Computed values

r²SCAN run on cubic Sc₆Al₂N [Fm3̄m] finished: unit cell volume = 697.0 Å³, number of formula units Z = 4
r²SCAN run on monoclinic NaO₂Br [C2/c] finished: unit cell volume = 245.9 Å³, number of atoms in the cell = 16
r²SCAN run on tetragonal UPd₂Ge₂ [I4/mmm] (remark: not the ground state; doubtful) finished: unit cell volume = 185.3 Å³, number of formula units Z = 2
r²SCAN+rVV10 run on hexagonal ThOsBr [P6₃/mmc] finished: unit cell volume (Z = 4) = 340.8 Å³
GGA-PBEsol run on hexagonal La₆AlSb₂ [P6̄2m] finished: unit cell volume (Z = 1) = 278.0 Å³, volume per atom = 30.89 Å³
PET-OMat-S (machine-learned potential) run on Ag5Cl3I2 [Immm] finished: unit cell volume = 497.7 Å³, number of formula units Z = 2
r²SCAN run on orthorhombic MgPtGe [Pnma] finished: unit cell volume (12 atoms) = 204.0 Å³, volume per atom = 17.00 Å³
GGA-PBE run on MgMn6Sn6 [P6/mmm] finished: unit cell volume (Z = 1) = 230.6 Å³
MACE-MPA-0 (machine-learned potential) run on CaLa2TiO6 [R-3] finished: unit cell volume (hexagonal axes) = 416.7 Å³, number of atoms in the cell = 30, volume per atom = 13.89 Å³
HSE run on In4SSe5 [C2/m] finished: unit cell volume = 514.0 Å³, number of atoms in the cell = 20
r²SCAN+rVV10 run on monoclinic Cs₂Li₃Br₅ [C2/m] finished: unit cell volume = 607.2 Å³, number of atoms in the cell = 20, volume per atom = 30.36 Å³
r²SCAN run on tetragonal NdMnNiGe₂ [P4₂/mmc] finished: unit cell volume = 177.4 Å³, number of atoms in the cell = 10
rVV10 run on hexagonal titanium diboride finished: unit cell volume (Z = 1) = 25.77 Å³
PET-OMat-S (machine-learned potential) run on monoclinic Rh₄Co [C2/m] finished: unit cell volume (Z = 2) = 135.4 Å³, volume per atom = 13.54 Å³
GGA-PBE run on orthorhombic Cd₂SeS [Ima2] finished: unit cell volume = 893.0 Å³, number of formula units Z = 8
PBEsol+D3 run on CsRb2As [Fm-3m] finished: unit cell volume = 584.7 Å³, number of atoms in the cell = 16, volume per atom = 36.54 Å³